[r2SCAN+rVV10] film of ScF3(100) on AlP(100), lattice match 2: closest atomic contact across the interface = 1.93 Å, interface dipole potential step ΔV = -0.118 eV
[r2SCAN+rVV10] film of Co2Al9(001) on SiC(110) [F-43m], lattice match 4: closest atomic contact across the interface = 1.96 Å, interface dipole potential step ΔV = -0.917 eV